Calculated properties

1. La3RhPt2Sn3 in P-62m: PET-MAD-S 1.6 (machine-learned potential) volume of the conventional unit cell 213.0 Å³, number of formula units Z 1
2. Co8 Ta2 Ti1 W1 in P-4m2: DFT (r2SCAN) volume of the conventional unit cell 151.2 Å³, number of formula units Z 1
3. CaHo2MgSe4 in I4/mmm: DFT (r2SCAN) volume of the conventional unit cell 371.8 Å³, number of atoms in the cell 16
4. Ge1 K2 Mg1 Te4 in I-42m: hybrid DFT (HSE06) volume of the conventional unit cell (16 atoms) 541.9 Å³
5. In1 Sn1 Te1 in R-3m: optB88-vdW volume of the conventional unit cell (hexagonal axes, Z = 6) 668.1 Å³, volume per atom 37.11 Å³
6. Cd1 Mg1 Nb2 S7 in C2: hybrid DFT (HSE06) volume of the conventional unit cell (22 atoms) 560.8 Å³
7. Br2 I1 K3 in P-3m1: DFT (PBE) volume of the conventional unit cell (6 atoms) 242.5 Å³, volume per atom 40.42 Å³
8. ordered In0.5Ga0.5As in Cm: r2SCAN+rVV10 volume of the conventional unit cell (16 atoms) 403.7 Å³
9. Au1 Ti3 Zn2 in P4mm: hybrid DFT (HSE06) volume of the conventional unit cell 95.76 Å³, number of formula units Z 1
10. Nb6 V7 in R-3m: r2SCAN+rVV10 volume of the conventional unit cell (hexagonal axes, Z = 3) 608.7 Å³, volume per atom 15.61 Å³
11. Ca1 In2 P2 in R-3m: DFT (PBEsol) volume of the conventional unit cell (hexagonal axes, 15 atoms) 363.8 Å³, volume per atom 24.25 Å³
12. Be4Se3O in P-43m: SevenNet-0 (machine-learned potential) volume of the conventional unit cell (Z = 1) 114.2 Å³
13. trirutile-type MgBi2O6: AM05 volume of the conventional unit cell (18 atoms) 234.3 Å³
14. α-CsSnI3 in Pm-3m: hybrid DFT (HSE06) volume of the conventional unit cell (5 atoms) 245.3 Å³
15. Al3 Rh1 in Cmcm: DFT (PBEsol) volume of the conventional unit cell (16 atoms) 230.9 Å³
16. As1 F2 H8 P1 in Cm: SevenNet-l3i5+D3(BJ) (machine-learned potential) volume of the conventional unit cell 986.1 Å³, number of formula units Z 4, volume per atom 20.54 Å³
17. Mg1 Pb2 in P-6m2: PET-OMAD-S (machine-learned potential) volume of the conventional unit cell (Z = 2) 163.6 Å³
18. Au4 Ga1 Ge3 La2 in P-4m2: DFT (r2SCAN) volume of the conventional unit cell 209.3 Å³, number of atoms in the cell 10
19. In3BAs4 in Pm: PET-OMat-S (machine-learned potential) volume of the conventional unit cell (Z = 1) 201.2 Å³
20. Ir1 Ni1 Si4 in R-3m: DFT (LDA) volume of the conventional unit cell (hexagonal axes, Z = 3) 250.6 Å³
21. Al2 Ga3 P4 Sb1 in Cm: DFT (PBEsol) volume of the conventional unit cell 434.6 Å³, number of formula units Z 2, volume per atom 21.73 Å³
22. Cd3 Sn1 Te4 in Pm-3m: r2SCAN-L volume of the conventional unit cell 232.9 Å³, number of atoms in the cell 8
23. Lu1 O4 Ta1 in I-4m2: DFT (PBE) volume of the conventional unit cell 173.0 Å³, number of atoms in the cell 12
24. tetrataenite (NiFe): DFT (PBEsol) volume of the conventional unit cell 21.50 Å³, number of formula units Z 1, volume per atom 10.75 Å³